Simulation summary

According to MEAM (force field), Co8Pt3 (#12) has a unit cell volume of 277.3 Å³ and a number of atoms in the cell of 22.
At the r2SCAN level, CeRhSb (#186) shows a cell volume V (Z = 2) of 138.4 Å³.
According to PBEsol, Ru2N (I41/amd) has a conventional cell volume (Z = 4) of 132.7 Å³.
According to r2SCAN, NaScF4 (#125) has a cell volume of 141.8 Å³ and a number of atoms in the cell of 12.